{"compound": "RbHg2UCl6", "space_group": "P-3m1", "method": "r²SCAN+rVV10 shifted to the HSE06 gap", "computed onset–gap separation (E_onset − E_gap) [eV]": 0.21, "direct optical absorption onset E_onset at 10 μm⁻¹ [eV]": 3.73, "direct optical absorption coefficient α at λ = 589 nm [per μm]": 0.00, "ideal solar conversion efficiency of a 0.5 micron thick PV cell without phonon-assisted absorption [%]": 9.5}
{"compound": "HgP2", "space_group": "P21/c", "method": "r²SCAN shifted to the HSE06 gap", "computed onset–gap separation (E_onset − E_gap) [eV]": 0.17, "direct optical absorption onset E_onset at 10 μm⁻¹ [eV]": 1.51, "direct optical absorption coefficient α at λ = 589 nm [per μm]": 10, "ideal solar conversion efficiency of a 0.5 micron thick PV cell without phonon-assisted absorption [%]": 19.8}
{"compound": "RhPTe", "space_group": "Pbca", "method": "r²SCAN shifted to the HSE06 gap", "computed onset–gap separation (E_onset − E_gap) [eV]": 0.42, "direct optical absorption onset E_onset at 10 μm⁻¹ [eV]": 1.73, "direct optical absorption coefficient α at λ = 589 nm [per μm]": 35, "ideal solar conversion efficiency of a 0.5 micron thick PV cell without phonon-assisted absorption [%]": 21.1}
{"compound": "BiPoBr", "space_group": "P3m1", "method": "r²SCAN+rVV10 shifted to the HSE06 gap", "computed onset–gap separation (E_onset − E_gap) [eV]": 0.34, "direct optical absorption onset E_onset at 10 μm⁻¹ [eV]": 2.03, "direct optical absorption coefficient α at λ = 589 nm [per μm]": 12, "ideal solar conversion efficiency of a 0.5 micron thick PV cell without phonon-assisted absorption [%]": 25.4}
{"compound": "LiAcPuO6", "space_group": "P312", "method": "r²SCAN shifted to the HSE06 gap with spin–orbit coupling", "computed onset–gap separation (E_onset − E_gap) [eV]": 0.02, "direct optical absorption onset E_onset at 10 μm⁻¹ [eV]": 1.96, "direct optical absorption coefficient α at λ = 589 nm [per μm]": 13, "ideal solar conversion efficiency of a 0.5 micron thick PV cell without phonon-assisted absorption [%]": 24.5}
{"compound": "Ag2MnGeTe4", "space_group": "I-42m", "method": "r²SCAN+rVV10 shifted to the HSE06 gap", "computed onset–gap separation (E_onset − E_gap) [eV]": 0.03, "direct optical absorption onset E_onset at 10 μm⁻¹ [eV]": 1.38, "direct optical absorption coefficient α at λ = 589 nm [per μm]": 14, "ideal solar conversion efficiency of a 0.5 micron thick PV cell without phonon-assisted absorption [%]": 24.4}
{"compound": "KPbSb", "space_group": "P63mc", "method": "r²SCAN shifted to the HSE06 gap with spin–orbit coupling", "computed onset–gap separation (E_onset − E_gap) [eV]": 0.01, "direct optical absorption onset E_onset at 10 μm⁻¹ [eV]": 1.24, "direct optical absorption coefficient α at λ = 589 nm [per μm]": 28, "ideal solar conversion efficiency of a 0.5 micron thick PV cell without phonon-assisted absorption [%]": 6.6}
{"compound": "double perovskite Sr2ScReO6", "method": "r²SCAN shifted to the HSE06 gap", "computed onset–gap separation (E_onset − E_gap) [eV]": 0.03, "direct optical absorption onset E_onset at 10 μm⁻¹ [eV]": 1.48, "ideal solar conversion efficiency of a 0.5 micron thick PV cell without phonon-assisted absorption [%]": 31.9}
{"compound": "AuP", "space_group": "Imma", "method": "r²SCAN shifted to the HSE06 gap", "computed onset–gap separation (E_onset − E_gap) [eV]": 0.73, "direct optical absorption onset E_onset at 10 μm⁻¹ [eV]": 2.22, "direct optical absorption coefficient α at λ = 589 nm [per μm]": 4.6, "ideal solar conversion efficiency of a 0.5 micron thick PV cell without phonon-assisted absorption [%]": 15.3}
{"compound": "Y6AgGe2S14", "space_group": "P1", "method": "r²SCAN shifted to the HSE06 gap", "computed onset–gap separation (E_onset − E_gap) [eV]": 0.04, "direct optical absorption onset E_onset at 10 μm⁻¹ [eV]": 0.93, "direct optical absorption coefficient α at λ = 589 nm [per μm]": 8.4, "ideal solar conversion efficiency of a 0.5 micron thick PV cell without phonon-assisted absorption [%]": 21.7}
{"compound": "K3Bi2PaO9", "space_group": "P-3m1", "method": "r²SCAN shifted to the HSE06 gap", "computed onset–gap separation (E_onset − E_gap) [eV]": 0.05, "direct optical absorption onset E_onset at 10 μm⁻¹ [eV]": 2.63, "direct optical absorption coefficient α at λ = 589 nm [per μm]": 6.0, "ideal solar conversion efficiency of a 0.5 micron thick PV cell without phonon-assisted absorption [%]": 31.1}
{"compound": "K2Te2", "space_group": "P-62m", "method": "r²SCAN+rVV10 shifted to the HSE06 gap", "computed onset–gap separation (E_onset − E_gap) [eV]": 2.02, "direct optical absorption onset E_onset at 10 μm⁻¹ [eV]": 3.02, "direct optical absorption coefficient α at λ = 589 nm [per μm]": 0.19, "ideal solar conversion efficiency of a 0.5 micron thick PV cell without phonon-assisted absorption [%]": 3.1}
{"compound": "Bi3AlTe6", "space_group": "Cmc21", "method": "r²SCAN+rVV10 shifted to the HSE06 gap", "computed onset–gap separation (E_onset − E_gap) [eV]": 0.23, "direct optical absorption onset E_onset at 10 μm⁻¹ [eV]": 1.34, "direct optical absorption coefficient α at λ = 589 nm [per μm]": 65, "ideal solar conversion efficiency of a 0.5 micron thick PV cell without phonon-assisted absorption [%]": 21.9}
{"compound": "La2Te2S", "space_group": "Ibam", "method": "r²SCAN+rVV10 shifted to the HSE06 gap", "computed onset–gap separation (E_onset − E_gap) [eV]": 1.24, "direct optical absorption onset E_onset at 10 μm⁻¹ [eV]": 2.88, "direct optical absorption coefficient α at λ = 589 nm [per μm]": 2.9, "ideal solar conversion efficiency of a 0.5 micron thick PV cell without phonon-assisted absorption [%]": 6.8}
{"compound": "La2GeTaN5", "space_group": "Cmc21", "method": "r²SCAN shifted to the HSE06 gap", "computed onset–gap separation (E_onset − E_gap) [eV]": 0.43, "direct optical absorption onset E_onset at 10 μm⁻¹ [eV]": 2.99, "direct optical absorption coefficient α at λ = 589 nm [per μm]": 2.2, "ideal solar conversion efficiency of a 0.5 micron thick PV cell without phonon-assisted absorption [%]": 17.8}
{"compound": "Nb3SeIBr3Cl3", "space_group": "P3m1", "method": "r²SCAN+rVV10 shifted to the HSE06 gap", "computed onset–gap separation (E_onset − E_gap) [eV]": 0.00, "direct optical absorption onset E_onset at 10 μm⁻¹ [eV]": 1.84, "direct optical absorption coefficient α at λ = 589 nm [per μm]": 5.3, "ideal solar conversion efficiency of a 0.5 micron thick PV cell without phonon-assisted absorption [%]": 26.8}